[PBEsol, at 300 K with vibrations] SmTcPO (P4/nmm): vibrationally corrected PBEsol equilibrium volume at room temperature = 16.22 Å3/atom
[PBEsol] SrCa₂Bi₂ (P3̄m1): volumetric mass density = 5.28 g/cc